r²SCAN+U gives tetragonal InCu$_2$YBa$_2$O$_7$ (space group P4/mmm) a largest spin moment within a sphere of 0.57 μB.

r²SCAN predicts that trigonal IrMgAsO$_6$ (space group P$\bar{3}$1c) has a largest spin moment within a sphere of 0.75 μB.

r²SCAN gives tetragonal Zn$_2$CuTi$_5$ (space group I4/mmm) a largest spin moment within a sphere of 0.72 μB.

r²SCAN+rVV10 predicts that monoclinic Pa$_2$LiK$_3$S$_6$ (space group C2/m) has a largest spin moment within a sphere of 0.92 μB.

r²SCAN+rVV10 predicts that orthorhombic MnSr$_2$BaS$_4$ (space group Cmcm) has a largest spin moment within a sphere of 4.06 μB.

r²SCAN+U gives monoclinic PuRb$_2$I$_2$Br$_4$ (space group C2/m) a largest spin moment within a sphere of 4.10 μB.

r²SCAN+U predicts that cubic MnF$_2$ (space group Pa$\bar{3}$) has a largest spin moment within a sphere of 4.30 μB, a mean spin splitting in the top 1 eV of filled states of 0.013 eV, a mean spin splitting in the bottom 1 eV of empty states of 0.008 eV and a best other order less best altermagnet of 0.1 meV per magnetic atom. In the lab, MnF2 (rutile, P42/mnm) shows an ordered moment of 5 μB (for Mn).

r²SCAN gives tetragonal Ir$_4$FeY$_2$Si$_3$ (space group P$\bar{4}$m2) a largest spin moment within a sphere of 2.83 μB.

r²SCAN gives orthorhombic MnTaB$_3$ (space group Cmcm) a largest spin moment within a sphere of 2.25 μB.

r²SCAN gives tetragonal RuVTa (space group I4mm) a largest spin moment within a sphere of 0.45 μB.

r²SCAN gives monoclinic PtMn$_2$Sr$_8$N$_8$ (space group C2/m) a largest spin moment within a sphere of 1.24 μB.

r²SCAN+U predicts that trigonal MoV$_2$K$_3$O$_8$ (space group P$\bar{3}$m1) has a largest spin moment within a sphere of 1.66 μB.

r²SCAN gives cubic Ga$_4$Co$_4$Y$_3$ (space group I$\bar{4}$3m) a largest spin moment within a sphere of 1.21 μB and a best other order less best altermagnet of -1.1 meV per magnetic atom.

r²SCAN+U predicts that monoclinic NiCm$_2$SnO$_6$ (space group P2$_1$/c) has a largest spin moment within a sphere of 6.38 μB, a mean spin splitting in the top 1 eV of filled states of 0.012 eV and a mean spin splitting in the bottom 1 eV of empty states of 0.007 eV.

r²SCAN+U gives LiFe2P3O10 (space group P21/m) a largest spin moment within a sphere of 3.49 μB, a mean spin splitting in the top 1 eV of filled states of 0.001 eV, a mean spin splitting in the bottom 1 eV of empty states of 0.002 eV and a best other order less best altermagnet of 0.0 meV per magnetic atom.

r²SCAN gives triclinic NiTeSe$_2$ (space group P1) a largest spin moment within a sphere of 0.71 μB.